Calculated properties

When RbAg2AuS2 (C2/m, monoclinic) (C2/m ordered phase, 33% dissimilar pairs) is calculated with r²SCAN, the formation energy per atom is -0.53 eV/atom.
We ran r²SCAN+rVV10 on C12H12MnN10O2S2 (P21/c) and found that its avg. Bader vol. (Mn) is 10.1 Å3, its avg. Bader vol. (C) is 9.2 Å3, its avg. Bader vol. (O) is 18.7 Å3, its avg. Bader vol. (N) is 15.0 Å3, its avg. Bader vol. (H) is 4.7 Å3 and its avg. Bader vol. (S) is 31.1 Å3.
We ran r²SCAN with HSE06 band edges on Nd on Zn's site in ZnV2O6 (Pbcn) (in the growth that favours it most) and found that its defect formation energy with E_F halfway between the VBM and CBM is 0.87 eV.
We ran r²SCAN+rVV10 on a cubic HoTe(100)/hexagonal AlN(10-10) junction (remark: this method failed a lab check: work of separation) and found that its interface separation energy is 1.25 J/m^2.
We ran r²SCAN on Ba2MnN3 (Cmce, orthorhombic) and found that its mean Mn spin magnetic moment including the spin polarization it induces is 1.66 μ_B.
We ran HSE06 on N_O in Al4SnO7 (Pmn21, orthorhombic) (Wyckoff site 4b, x = 0.22, y = 0.36, z = 0.17) (remark: further charges may be stable) and found that its acceptor ionization energy (0/-) is 1.38 eV and its E_CBM - E(0/-) is 3.29 eV.
When NiZnSi (P4/nmm, tetragonal) is calculated with r²SCAN, the plasma frequency ω_p is 6.57 eV, the √⟨v_F²⟩ is 6.84 ×10⁵ m/s, the figure of merit ρ_0λ is 8.13 ×10⁻¹⁶ Ω m², the smallest intraband plasma frequency is 6.31 eV, the ω_p,max is 6.69 eV and the product of bulk resistivity and mean free path (ρ_0λ) along the optimal axis is 7.64 ×10⁻¹⁶ Ω m².
We ran r²SCAN on CsGdMo2O8 (P2/c) (at 300 K) and found that its median group velocity v_g of the heat carriers in the direction of maximum thermal conductivity is 1.3 km/s and its median τ of heat-carrying phonons along the κ_max direction is 1.1 ps.